DFT results

r²SCAN gives the (100) surface of RaPtP in P213 a surface energy σ of 0.67 J m⁻². r²SCAN gives the (010) surface plane of AlSc4N5 in Immm, #71 (8.9 Å film) a surface energy σ of 1.26 J m⁻². r2SCAN+rVV10 gives the (11-20) surface plane of SnTaS2 in P63/mmc, #194 (4.9 Å film) (remark: doubtful: it includes the strain energy of another functional's geometry) a surface energy σ of 1.30 J m⁻². r²SCAN gives the (101) surface plane of IrZrP in Imm2, #44 a surface energy σ of 2.07 J m⁻². PBE gives the (010) surface of Ba2CaAl2Si2 in Immm a surface energy σ of 0.23 J m⁻². r²SCAN predicts that the (10-12) surface plane of 4H hexagonal Ag has a surface energy σ of 0.97 J m⁻². Measurements on Ag (Fm-3m) find a mean surface energy of 1.14 J/m² (crystal-vapour). r²SCAN gives the (10-11) surface plane of Ta6CN2 in P-31m, #162 a surface energy σ of 3.01 J m⁻². r²SCAN gives the (100) surface plane of rock-salt LaSe a surface energy σ of 0.54 J m⁻². r2SCAN+rVV10 predicts that the (100) surface plane of IrLa2Si in I4/mmm, #139 has a surface energy σ of 0.19 J m⁻². PBE predicts that the (11-20) surface plane of MnCdTe2 in R3m, #160 (6.9 Å film) (remark: not the ground state) has a surface energy σ of 0.27 J m⁻². r2SCAN+rVV10 gives the (110) surface plane of In2RhLi in Fm-3m, #225 a surface energy σ of 1.16 J m⁻². PBEsol predicts that the (11-20) surface of ScZnAlO4 in R3m (6.4 Å film) has a surface energy σ of 1.20 J m⁻². PET-MAD-S 1.6 (machine-learned potential) gives the (010) surface plane of Al2B3P5 in Cm, #8 (6.8 Å film) a surface energy σ of 1.14 J m⁻². PBEsol gives the (010) surface plane of Mo2WNb in Cmmm, #65 (6.7 Å film) a surface energy σ of 3.19 J m⁻². r2SCAN+rVV10 predicts that the (211) surface plane of PtBa2 in Fm-3m, #225 has a surface energy σ of 0.61 J m⁻². PET-OMat-S (machine-learned potential) predicts that the (10-10) surface of NiAs-type CrSb in P63/mmc (3.4 Å film) has a surface energy σ of 0.86 J m⁻². r2SCAN+rVV10 gives the (110) surface plane of cubic perovskite PaRbO3 a surface energy σ of 1.24 J m⁻². r²SCAN predicts that the (100) surface plane of PtMg2 in Pnma, #62 has a surface energy σ of 1.06 J m⁻². r2SCAN+rVV10 predicts that the (101) surface of Bi2OCl2F2 in P-1 has a surface energy σ of 0.24 J m⁻². r2SCAN+rVV10 predicts that the (100) surface of rock-salt PbTe in Fm-3m has a surface energy σ of 0.35 J m⁻². PBE predicts that the (11-20) surface plane of NiPt2CoSi2 in R3m, #160 (5.8 Å film) has a surface energy σ of 1.82 J m⁻². r²SCAN predicts that the (100) surface plane of Sn3NiBa in I4mm, #107 (no spin) has a surface energy σ of 0.62 J m⁻². r2SCAN+rVV10 predicts that the (210) surface of SrPdSb in Pnma has a surface energy σ of 0.87 J m⁻². PET-OMat-S+D3(BJ) (machine-learned potential) gives the (11-20) surface plane of GaInPAs in R3m, #160 (6.2 Å film) a surface energy σ of 0.82 J m⁻². PBEsol predicts that the (001) surface plane of CdO in Fm-3m, #225 (9.4 Å film) has a surface energy σ of 0.68 J m⁻². Experimentally, CdO (Fm-3m) has a mean surface energy of 0.5 J/m² (rough surface enthalpy from heat of dissolution of powder, heat of solution calorimetry). r2SCAN+rVV10 gives the (114) surface plane of Pt2Pd2SeS3 in P-4m2, #115 a surface energy σ of 1.11 J m⁻². r2SCAN+rVV10 predicts that the (110) surface plane of Al3Ru2Li in Cmmm, #65 (another cut) has a surface energy σ of 1.84 J m⁻². r²SCAN gives the (0001) surface plane of LuNd2Li3Se2S4 in P-3m1, #164 a surface energy σ of 0.32 J m⁻². r²SCAN gives the (110) surface of YSc4CO4 in I4/m a surface energy σ of 1.39 J m⁻². PBE predicts that the (11-20) surface plane of Ba2OS in P3m1, #156 (4.6 Å film) has a surface energy σ of 0.22 J m⁻². r²SCAN predicts that the (100) surface plane of NbAsP in C2/m, #12 (7.9 Å film) has a surface energy σ of 2.16 J m⁻². PBE gives the (112) surface plane of RhNb in P4/mmm, #123 a surface energy σ of 2.33 J m⁻².